Computed values

TlSe-type KInS2 | HSE06 hybrid DFT | electron effective mass m*: 0.29 m_0
CaMg5Se6 [C2/m, monoclinic] | r2SCAN meta-GGA | electron effective mass m*: 0.36 m_0
NaYAs2O7 [C2, monoclinic] | r2SCAN+D3(BJ) | electron effective mass m*: 0.51 m_0
CsKBeBr4 [P21/m, monoclinic] | r2SCAN+rVV10 | electron effective mass m*: 0.35 m_0
Zn3InAlSe6 [R3, rhombohedral] | r2SCAN meta-GGA | electron effective mass m*: 0.17 m_0
Sr2CeN2Cl2 [I4/mmm, tetragonal] | r2SCAN meta-GGA | electron effective mass m*: 24.00 m_0
LaGaSe3 [C2/m, monoclinic] | r2SCAN+rVV10 | electron effective mass m*: 0.65 m_0
Rb3GaF6 [P21/c, monoclinic] | r2SCAN meta-GGA | electron effective mass m*: 0.51 m_0
Ba5Se4Te [Immm, orthorhombic] | r2SCAN+D3(BJ)-ATM (remark: doubtful) | electron effective mass m*: 0.42 m_0
ScNiAs [F-43m, cubic] | r2SCAN meta-GGA | electron effective mass m*: 0.86 m_0
GeTiO3 [Amm2] | GGA-PBEsol | electron effective mass m*: 1.10 m_0
Sr2MnAlO5 [Ima2, orthorhombic] | r2SCAN+U | electron effective mass m*: 0.62 m_0
Cs2RbNa3As2 [R-3m, rhombohedral] | OFR2 | electron effective mass m*: 0.15 m_0
TlMnF4 [C2/c, monoclinic] | r2SCAN+U | electron effective mass m*: 4.70 m_0
Rb2GaAlSe4 [Fddd, orthorhombic] | r2SCAN+rVV10 | electron effective mass m*: 0.66 m_0
NaRbK2OI2 [I4mm, tetragonal] | GGA-PBEsol | electron effective mass m*: 0.33 m_0
CsK2Mo3F12 [R-3m, rhombohedral] | r2SCAN+U | electron effective mass m*: 1.60 m_0
RbAg2Cl3 [Immm, orthorhombic] | r2SCAN+rVV10 | electron effective mass m*: 0.38 m_0
Bi6MgNb3O18 [P1, triclinic] | r2SCAN meta-GGA | electron effective mass m*: 5.50 m_0
Cs3CeY2S6 [C2/m, monoclinic] | r2SCAN+rVV10 | electron effective mass m*: 0.56 m_0
Na3Y2NpS6 [C2/m, monoclinic] | r2SCAN meta-GGA | electron effective mass m*: 0.64 m_0
tin dibromide [Pnma, orthorhombic], uniaxially strained by +3% along [001] | rSCAN | electron effective mass m*: 0.85 m_0
Sr6Bi2O11 [P1] | r2SCAN meta-GGA | electron effective mass m*: 0.68 m_0
barium lithium orthosilicate [I-42m, tetragonal] | r2SCAN+rVV10 | electron effective mass m*: 0.51 m_0